DFT results

We ran r2SCAN meta-GGA on 119Sn Mössbauer spectroscopy of Ce$_{5}$CuSn$_{3}$ (P6$_{3}$/mcm) and found that its Sn IS vs. CaSnO$_{3}$ or SnO$_{2}$ is 1.89 mm/s, its tin quadrupole splitting Δ is 0.49 mm/s, its zz component of the Sn electric-field-gradient tensor in its principal axis system is -5.82 ×10²¹ V/m² and its asymmetry parameter of the electric field gradient at Sn is 0.36. When 119Sn Mössbauer spectroscopy of HgSnCl$_{4}$ (C2/c) is calculated with r2SCAN+rVV10, the Sn IS vs. CaSnO$_{3}$ or SnO$_{2}$ is 4.00 mm/s, the tin quadrupole splitting Δ is 0.72 mm/s, the zz component of the Sn electric-field-gradient tensor in its principal axis system is -8.57 ×10²¹ V/m² and the asymmetry parameter of the electric field gradient at Sn is 0.33. We ran r2SCAN meta-GGA on the 119Sn Mössbauer spectrum of Tb2Ni2Sn (Immm) and found that its Sn IS vs. CaSnO$_{3}$ or SnO$_{2}$ is 1.56 mm/s, its tin quadrupole splitting Δ is -0.11 mm/s, its zz component of the Sn electric-field-gradient tensor in its principal axis system is 1.27 ×10²¹ V/m² and its asymmetry parameter of the electric field gradient at Sn is 0.38. We ran r2SCAN meta-GGA on the 119Sn Mössbauer spectrum of InSn (P21/m) and found that its Sn IS vs. CaSnO$_{3}$ or SnO$_{2}$ is 2.53 mm/s, its tin quadrupole splitting Δ is 0.48 mm/s, its zz component of the Sn electric-field-gradient tensor in its principal axis system is -5.84 ×10²¹ V/m² and its asymmetry parameter of the electric field gradient at Sn is 0.07. We ran r2SCAN+rVV10 on 119Sn Mössbauer spectroscopy of Ag$_{2}$BeSnSe$_{4}$ (I$\bar{4}$2m) and found that its Sn IS vs. CaSnO$_{3}$ or SnO$_{2}$ is 1.70 mm/s, its tin quadrupole splitting Δ is -0.40 mm/s, its zz component of the Sn electric-field-gradient tensor in its principal axis system is 4.77 ×10²¹ V/m² and its asymmetry parameter of the electric field gradient at Sn is 0.00. When the 119Sn Mössbauer spectrum of Y5Sn3S (P63/mcm) is calculated with r2SCAN meta-GGA, the Sn IS vs. CaSnO$_{3}$ or SnO$_{2}$ is 1.80 mm/s, the tin quadrupole splitting Δ is -0.92 mm/s, the zz component of the Sn electric-field-gradient tensor in its principal axis system is 11.1 ×10²¹ V/m² and the asymmetry parameter of the electric field gradient at Sn is 0.02. We ran r2SCAN meta-GGA on the 119Sn Mössbauer spectrum of Sc2Pd3Sn (P-3m1) and found that its Sn IS vs. CaSnO$_{3}$ or SnO$_{2}$ is 1.45 mm/s, its tin quadrupole splitting Δ is -0.05 mm/s, its zz component of the Sn electric-field-gradient tensor in its principal axis system is 0.55 ×10²¹ V/m² and its asymmetry parameter of the electric field gradient at Sn is 0.00.